Computed values

YZrCu2Ga2 (P-6m2, hexagonal) by PET-OMat-S (machine-learned potential) -> cell volume (Z = 1) 108.8 Å³
Si2CGe (Pmm2, orthorhombic) by PBEsol -> cell volume 61.61 Å³, number of atoms in the cell 4, volume per atom 15.40 Å³
LaNiC2 (Amm2, orthorhombic) by RPBE -> unit cell volume 114.7 Å³, number of atoms in the cell 8
CaCu3Ge4O12 (Im-3) by r2SCAN+rVV10 -> unit cell volume (40 atoms) 373.4 Å³
KCaPS4 (P21) by PBE -> volume of the conventional unit cell 366.7 Å³, number of formula units Z 2
La7Bi (Fm-3m) by r2SCAN -> unit cell volume 1093 Å³, number of formula units Z 4, volume per atom 34.15 Å³
Sc2Zr2CuP4 (P-6m2, hexagonal) by r2SCAN -> cell volume V (9 atoms) 158.2 Å³
CsOH (Pnma, orthorhombic) by r2SCAN -> unit-cell volume 222.6 Å³, number of formula units Z 4
SnSSe (P2, monoclinic) by rev-vdW-DF2 (remark: doubtful: it relaxed to a cell whose proportions differ from the given one's by over 8%) -> volume of the conventional unit cell 84.94 Å³, number of atoms in the cell 3
Hf8Co4SnSb3 (Cm, monoclinic) by PET-OMat-S (machine-learned potential) -> conventional cell volume 625.1 Å³, number of atoms in the cell 32
Fe2CoPd (P4/mmm, tetragonal) by PET-OMat-S (machine-learned potential) -> unit cell volume 50.71 Å³, number of atoms in the cell 4, volume per atom 12.68 Å³
Ag2InGaSSe3 (P1, triclinic) by optPBE-vdW -> volume of the conventional unit cell 212.8 Å³, number of formula units Z 1, volume per atom 26.60 Å³
RbCuZrSe3 (Cmcm) by optB86b-vdW -> volume of the unit cell (Z = 4) 596.9 Å³
HfNi5Al4 (P4/mmm, tetragonal) by HISS+SOC -> cell volume (10 atoms) 124.2 Å³
Heusler Pd2ZrAl by optB86b-vdW -> cell volume V 264.6 Å³, number of atoms in the cell 16, volume per atom 16.54 Å³
Sc5Mg2Co2 (Cmce, orthorhombic) by r2SCAN -> unit-cell volume 753.5 Å³, number of atoms in the cell 36
NaTi2SbO6 (R3, rhombohedral) by r2SCAN -> cell volume (hexagonal axes, 30 atoms) 355.8 Å³, volume per atom 11.86 Å³
Ni6S5 (Cmc21, orthorhombic) by r2SCAN -> cell volume V (44 atoms) 619.1 Å³, volume per atom 14.07 Å³
Ba4Mo3O10 (I4/mmm, tetragonal) by r2SCAN -> unit cell volume 486.5 Å³, number of atoms in the cell 34
CsCdAlP2 (C2/m, monoclinic) by r2SCAN -> unit-cell volume (Z = 4) 568.6 Å³
Sc3CO2 (C2/c) by r2SCAN -> conventional cell volume 277.0 Å³, number of atoms in the cell 24
Eu3Rh8B6 (Fmmm, orthorhombic) by PBE+U -> unit cell volume 956.8 Å³, number of formula units Z 4, volume per atom 14.07 Å³
AgMn3Se4 (I-42m) by r2SCAN+rVV10 -> conventional cell volume (Z = 2) 397.9 Å³, volume per atom 24.87 Å³
Ca3Hg3As2P (P-6, hexagonal) by PBE -> cell volume V 219.6 Å³, number of formula units Z 1, volume per atom 24.40 Å³